crystal  symmetry  theory  bulk modulus B [GPa]
Ag$_{4}$Hg$_{3}$Se$_{9}$Sn$_{2}$  P1  r2SCAN+rVV10  35
TiMn2C  I4/mmm  DFT (r2SCAN)  127
Gd3Ni7B2  P63/mmc  DFT (r2SCAN)  143
CdAs2  Pna21  r2SCAN+rVV10  53
Ge$_{2}$Pd$_{4}$Si$_{2}$Ti$_{2}$Zr  Immm  PET-OMat-S (machine-learned potential)  154
Au$_{2}$RuY$_{3}$  P4/mmm  PET-OMat-S (machine-learned potential)  91
GaMnPd$_{2}$  Fm$\bar{3}$m  DFT (PBEsol)  170
ZrVNiSi3  Amm2  DFT (PBEsol)  152